Q: What does r2SCAN+U give for triclinic F$_{3}$Fe$_{4}$O$_{5}$ (#1)?
A: The valence band effective density of states N$_{v}$ at 300 K is 4.7e+20 cm⁻³, the VB1–VB2 splitting in the spin channel of the VBM is 0.24 eV and the E$_{VBM}$ − E$_{VBM}$(opposite spin) is 0.13 eV.

Task: estimate the r²SCAN result for tetragonal Pd$_{3}$Rh (#139).
Answer: unscreened Drude plasma energy 6.18 eV, lowest principal unscreened plasma frequency 5.37 eV, lowest volume plasmon energy E$_{p}$ 8.01 eV, localized surface plasmon resonance quality factor −ε$_{1}$/ε$_{2}$ at 633 nm 0.77, solar absorptance of an opaque sample 24 % and visible light transmittance of a 10 nm film 17 %

Q: What does r²SCAN give for a (001)-oriented monoclinic La$_{6}$N$_{3}$S$_{2}$Se surface (#12) (a half layer of N termination above La and S)?
A: The isotropic surface stress f (tensile positive) is -0.7 N/m.

Task: estimate the PBEsol result for Sc substituting for Ca in orthorhombic CaVO3 (Pnma) (1 in 8) (remark: doubtful).
Answer: energy of substitution 0.03 eV

Q: What does HSE06+BSE give for AlB2N3 (Cmc21) (+1% biaxial strain in the (001) plane)?
A: The E$_{b}$^exc of the direct-exciton ground state is 0.423 eV and the n$_{BSE}$(589 nm) is 2.170.

Task: estimate the r2SCAN+DMFT at 600 K, paramagnetic result for monoclinic HfN$_{6}$Ta$_{3}$ (#11) (double counting: following, bands: r2scan, kelvin: 600).
Answer: DMFT gap in the paramagnetic phase 0.0 eV, correlation-induced mass enhancement calculated with DMFT 1.03, Sommerfeld constant per formula unit calculated within DMFT 2.9 mJ/(mol K²), long-time local moment from DMFT 0.08 Bohr magnetons and instantaneous local moment (DFT+DMFT) 1.455 Bohr magnetons

Q: What does HSE06 + spin-orbit coupling give for BiInTe2 (R3m)?
A: The intrinsic conductivity normalised by the relaxation time τ at 300 K is 6.7 ×10¹⁸ per Ω m s, the intrinsic conductivity normalised by the relaxation time τ at 600 K is 11 ×10¹⁸ per Ω m s and the intrinsic conductivity normalised by the relaxation time τ at 900 K is 19 ×10¹⁸ per Ω m s.

Q: What does rVV10 give for orthorhombic ISeY (#59) (-3% biaxial strain in the (001) plane, other dimensions held) (remark: without LO-TO splitting)?
A: The ω$_{max}$(Γ) is 232 cm-1.